Task: estimate the r2SCAN meta-GGA result for CaZn$_{3}$O$_{4}$ (Pmm2).
Answer: volume of the unit cell (Z = 1) 104.2 Å³ and volume per atom 13.03 Å³

Task: estimate the r2SCAN meta-GGA result for Nb$_{3}$MoMn$_{8}$ (P1).
Answer: cell volume (Z = 1) 172.3 Å³

Q: What does AM05 give for Ti2Rh (I4/mmm)?
A: The cell volume V is 88.90 Å³ and the number of atoms in the cell is 6.

Task: estimate the MACE-MPA-0 (machine-learned potential) result for CaCu2O4 (I41/a).
Answer: conventional cell volume (Z = 4) 320.9 Å³

Task: estimate the r2SCAN meta-GGA result for monoclinic Y₂BeAlBO₇ (P2₁).
Answer: volume of the unit cell 252.0 Å³, number of formula units Z 2 and volume per atom 10.50 Å³

Task: estimate the r2SCAN+rVV10 result for LaInSnBi (Pmmm).
Answer: volume of the conventional unit cell 113.2 Å³ and number of atoms in the cell 4

Task: estimate the AM05 result for GaGeBi$_{2}$ (Fm$\bar{3}$m).
Answer: cell volume (16 atoms) 387.3 Å³ and volume per atom 24.21 Å³

Task: estimate the rSCAN result for PtGe (F$\bar{4}$3m).
Answer: volume of the conventional unit cell 172.4 Å³, number of atoms in the cell 8 and volume per atom 21.55 Å³

Task: estimate the GGA-PBEsol result for YAgS2 (P212121).
Answer: conventional cell volume (16 atoms) 339.3 Å³

Task: estimate the r2SCAN meta-GGA result for LaMg$_{2}$GaSn (I4mm).
Answer: volume of the unit cell (Z = 2) 247.4 Å³ and volume per atom 24.74 Å³

Task: estimate the MS2 result for NaCl-type YbSe.
Answer: unit cell volume (8 atoms) 191.0 Å³

Task: estimate the r2SCAN meta-GGA result for As8O11 (P1).
Answer: cell volume 643.0 Å³, number of atoms in the cell 38 and volume per atom 16.92 Å³

Task: estimate the HSE06 hybrid DFT result for Ga$_{3}$AlSbAs$_{3}$ (Pm).
Answer: conventional cell volume 194.9 Å³ and number of formula units Z 1

Task: estimate the GGA-PBE result for Ca3ZnO4 (Imm2).
Answer: unit cell volume 249.9 Å³ and number of atoms in the cell 16

Q: What does SevenNet-0 (machine-learned potential) give for Ba$_{2}$ZrRuO$_{6}$ (Fm$\bar{3}$m)?
A: The volume of the unit cell (Z = 4) is 572.8 Å³.

Q: What does MACE-MPA-0 (machine-learned potential) give for YbCd2P2 (P-3m1)?
A: The volume of the conventional unit cell (Z = 1) is 112.8 Å³ and the volume per atom is 22.56 Å³.